Computed values

Task: estimate the r2SCAN with HSE06 band edges result for Ca$_\text{i}$ in CaZn$_3$O$_4$ (calcium zinc oxide) (space group Cm) (defect formation energy minimized over growth conditions) (remark: further charges may be stable).
Answer: charge-state +2 formation energy (E$_F$ at the VB maximum) -2.74 eV and charge-state 0 formation energy (E$_F$ at the VB maximum) 3.09 eV

Q: What does r2SCAN with HSE06 band edges give for V$_\text{Sn}$ in BeZnSn$_2$As$_4$ (beryllium zinc tin arsenide) (space group I-4) (2b site (0, 0, 0.5), under growth conditions most favorable to the defect) (remark: further charges may be stable)?
A: The charge-state +2 formation energy (E$_F$ at the VB maximum) is 2.03 eV, the charge-state +1 formation energy (E$_F$ at the VB maximum) is 1.85 eV, the charge-state 0 formation energy (E$_F$ at the VB maximum) is 1.81 eV, the charge-state -1 formation energy (E$_F$ at the VB maximum) is 3.25 eV, the charge-state -2 formation energy (E$_F$ at the VB maximum) is 4.43 eV and the charge-state -3 formation energy (E$_F$ at the VB maximum) is 5.29 eV.

Task: estimate the r2SCAN+rVV10 with HSE06 band edges result for Te vacancy in SnTe (space group Pnma) (in the growth that favours it most) (remark: further charges may be stable).
Answer: charge-state +2 formation energy (E$_F$ at the VB maximum) 1.04 eV, charge-state +1 formation energy (E$_F$ at the VB maximum) 1.47 eV and charge-state 0 formation energy (E$_F$ at the VB maximum) 1.42 eV

Task: estimate the r2SCAN with HSE06 band edges result for C$_\text{N}$ in ScGa$_3$N$_4$ (scandium gallium nitride) (space group Cm) (under growth conditions most conducive to the defect, on the 2a site at (0.31, 0, 0.3)).
Answer: charge-state +2 formation energy (E$_F$ at the VB maximum) 1.00 eV, charge-state +1 formation energy (E$_F$ at the VB maximum) 1.62 eV, charge-state 0 formation energy (E$_F$ at the VB maximum) 2.28 eV and charge-state -1 formation energy (E$_F$ at the VB maximum) 3.45 eV

Task: estimate the r2SCAN+rVV10 with HSE06 band edges result for As$_\text{S}$ in 2H-gallium(II) sulfide (defect formation energy minimized over growth conditions).
Answer: charge-state 0 formation energy (E$_F$ at the VB maximum) 1.43 eV and charge-state -1 formation energy (E$_F$ at the VB maximum) 1.98 eV

Q: What does r2SCAN+rVV10 with HSE06 band edges give for V$_\text{Sn}$ in MgGa$_2$SnAs$_4$ (magnesium gallium tin arsenide) (space group I-42m) (defect formation energy minimized over growth conditions) (remark: further charges may be stable)?
A: The charge-state -4 formation energy (E$_F$ at the VB maximum) is 7.63 eV.

Task: estimate the r2SCAN+rVV10 with HSE06 band edges result for S$_\text{P}$ in AgP$_{15}$ (silver phosphide) (space group P-1) (2i, frac. coords. 0.37 0.55 0.63, growth conditions minimizing the defect's E$_{form}$) (remark: further charges may be stable).
Answer: charge-state +1 formation energy (E$_F$ at the VB maximum) -0.48 eV, charge-state 0 formation energy (E$_F$ at the VB maximum) 0.70 eV and charge-state -1 formation energy (E$_F$ at the VB maximum) 1.89 eV

Task: estimate the r2SCAN with HSE06 band edges result for Sb$_\text{Sn}$ in spinel tin nitride (space group Fd-3m) (Wyckoff 16d, x = 0.5, y = 0.5, z = 0.5, at equilibrium with the competing phases the host would decompose into).
Answer: charge-state +1 formation energy (E$_F$ at the VB maximum) -1.16 eV and charge-state 0 formation energy (E$_F$ at the VB maximum) 0.46 eV

Task: estimate the r2SCAN+rVV10 with HSE06 band edges result for V$_\text{N}$ in C$_5$H$_5$AgClN$_3$O$_3$ (space group P2$_1$2$_1$2) (Wyckoff 4c, x = 0.07, y = 0.65, z = 0.17, at equilibrium with the competing phases the host would decompose into).
Answer: charge-state +1 formation energy (E$_F$ at the VB maximum) 1.06 eV, charge-state 0 formation energy (E$_F$ at the VB maximum) 1.88 eV and charge-state -1 formation energy (E$_F$ at the VB maximum) 4.49 eV

Task: estimate the r2SCAN with HSE06 band edges result for V$_\text{Sb}$ in RhSbS$_3$ (space group Pnma) (defect formation energy minimized over growth conditions) (remark: further charges may be stable).
Answer: charge-state +1 formation energy (E$_F$ at the VB maximum) 1.74 eV, charge-state -1 formation energy (E$_F$ at the VB maximum) 1.90 eV, charge-state -2 formation energy (E$_F$ at the VB maximum) 2.26 eV and charge-state -3 formation energy (E$_F$ at the VB maximum) 2.94 eV

Task: estimate the r2SCAN+rVV10 with HSE06 band edges result for H$_\text{i}$ in defect chalcopyrite CdAl$_2$Te$_4$ (defect formation energy minimized over growth conditions).
Answer: charge-state +1 formation energy (E$_F$ at the VB maximum) 0.62 eV and charge-state -1 formation energy (E$_F$ at the VB maximum) 3.02 eV

Q: What does r2SCAN+rVV10 with HSE06 band edges give for V$_\text{Nb}$ in Au$_3$NbTe$_4$ (gold niobium telluride) (space group P-43m) (defect formation energy minimized over growth conditions) (remark: further charges may be stable)?
A: The charge-state +1 formation energy (E$_F$ at the VB maximum) is 2.17 eV, the charge-state 0 formation energy (E$_F$ at the VB maximum) is 2.52 eV, the charge-state -1 formation energy (E$_F$ at the VB maximum) is 2.78 eV, the charge-state -2 formation energy (E$_F$ at the VB maximum) is 3.35 eV, the charge-state -3 formation energy (E$_F$ at the VB maximum) is 4.12 eV and the charge-state -4 formation energy (E$_F$ at the VB maximum) is 5.30 eV.

Q: What does r2SCAN+rVV10 with HSE06 band edges give for Sn$_\text{As}$ in BaGe$_2$As$_2$ (space group P4$_2$mc) (defect formation energy minimized over growth conditions)?
A: The charge-state 0 formation energy (E$_F$ at the VB maximum) is 1.54 eV and the charge-state -1 formation energy (E$_F$ at the VB maximum) is 1.83 eV.

Q: What does r2SCAN+rVV10 with HSE06 band edges give for Sb$_\text{Sn}$ in Ba$_{13}$Sn$_8$Si$_6$As$_{22}$ (space group I-42m) (defect formation energy minimized over growth conditions) (remark: further charges may be stable)?
A: The charge-state +1 formation energy (E$_F$ at the VB maximum) is -0.21 eV and the charge-state -1 formation energy (E$_F$ at the VB maximum) is 1.36 eV.

Task: estimate the r2SCAN+rVV10 with HSE06 band edges result for Fe$_\text{Y}$ in BaYAgSe$_3$ (barium yttrium silver selenide) (space group Cmcm) (defect formation energy minimized over growth conditions).
Answer: charge-state 0 formation energy (E$_F$ at the VB maximum) 1.32 eV, charge-state -1 formation energy (E$_F$ at the VB maximum) 2.09 eV and charge-state -2 formation energy (E$_F$ at the VB maximum) 4.39 eV

Task: estimate the r2SCAN+rVV10 with HSE06 band edges result for F on Se's site in Cd4SeS3 (space group Pmn21) (in the growth that favours it most).
Answer: charge-state +1 formation energy (E$_F$ at the VB maximum) -0.45 eV and charge-state -1 formation energy (E$_F$ at the VB maximum) 3.38 eV

Task: estimate the r2SCAN with HSE06 band edges result for Ge vacancy in Zn2GeSiP4 (space group I-4) (in the growth that favours it most) (remark: further charges may be stable).
Answer: charge-state +2 formation energy (E$_F$ at the VB maximum) 1.40 eV, charge-state +1 formation energy (E$_F$ at the VB maximum) 1.82 eV, charge-state 0 formation energy (E$_F$ at the VB maximum) 2.57 eV, charge-state -1 formation energy (E$_F$ at the VB maximum) 4.63 eV, charge-state -2 formation energy (E$_F$ at the VB maximum) 5.87 eV and charge-state -3 formation energy (E$_F$ at the VB maximum) 7.45 eV

Q: What does r2SCAN with HSE06 band edges give for Mg on Y's site in orthorhombic YF3 (space group Pnma) (in the growth that favours it most) (remark: further charges may be stable)?
A: The charge-state +1 formation energy (E$_F$ at the VB maximum) is 2.33 eV, the charge-state 0 formation energy (E$_F$ at the VB maximum) is 1.75 eV and the charge-state -1 formation energy (E$_F$ at the VB maximum) is 4.34 eV.

Q: What does r2SCAN with HSE06 band edges give for Pm$_\text{Cd}$ in Cu$_2$CdGeTeS$_3$ (space group Cm) (defect formation energy minimized over growth conditions)?
A: The charge-state +1 formation energy (E$_F$ at the VB maximum) is 0.71 eV, the charge-state 0 formation energy (E$_F$ at the VB maximum) is 1.90 eV and the charge-state -1 formation energy (E$_F$ at the VB maximum) is 3.27 eV.

Q: What does r2SCAN+rVV10 with HSE06 band edges give for S$_\text{F}$ in CH$_{10}$AlFN$_2$O$_6$P$_2$ (space group Cmcm) (chemical potential limit: equilibrium with host decomposition phases)?
A: The charge-state +1 formation energy (E$_F$ at the VB maximum) is 1.22 eV, the charge-state 0 formation energy (E$_F$ at the VB maximum) is 3.25 eV and the charge-state -1 formation energy (E$_F$ at the VB maximum) is 6.90 eV.

Task: estimate the r2SCAN with HSE06 band edges result for Tl$_\text{Pb}$ in lead fluoride sulfate (space group C2/c) (defect formation energy minimized over growth conditions).
Answer: charge-state +1 formation energy (E$_F$ at the VB maximum) -0.56 eV, charge-state 0 formation energy (E$_F$ at the VB maximum) 0.89 eV and charge-state -1 formation energy (E$_F$ at the VB maximum) 1.77 eV

Task: estimate the r2SCAN with HSE06 band edges result for Sb$_\text{Sn}$ in MgSn$_2$O$_5$ (magnesium tin oxide) (space group Cmcm) (defect formation energy minimized over growth conditions) (remark: further charges may be stable).
Answer: charge-state +1 formation energy (E$_F$ at the VB maximum) -2.81 eV and charge-state -1 formation energy (E$_F$ at the VB maximum) 4.77 eV

Q: What does r2SCAN with HSE06 band edges give for Al$_\text{Ca}$ in Ca$_3$Al$_2$P$_4$ (calcium aluminum phosphide) (space group C2/c) (Wyckoff site 4e at 0, 0.1, 0.25, growth conditions giving the lowest defect formation energy)?
A: The charge-state +1 formation energy (E$_F$ at the VB maximum) is 0.51 eV, the charge-state 0 formation energy (E$_F$ at the VB maximum) is 1.79 eV, the charge-state -1 formation energy (E$_F$ at the VB maximum) is 3.41 eV and the charge-state -2 formation energy (E$_F$ at the VB maximum) is 5.82 eV.

Q: What does r2SCAN with HSE06 band edges give for N$_\text{O}$ in alumina (space group Pna2$_1$) (under growth conditions most conducive to the defect, on the 4a site at (0.02, 0.82, 0.13)) (remark: further charges may be stable)?
A: The charge-state 0 formation energy (E$_F$ at the VB maximum) is 2.55 eV and the charge-state -1 formation energy (E$_F$ at the VB maximum) is 4.72 eV.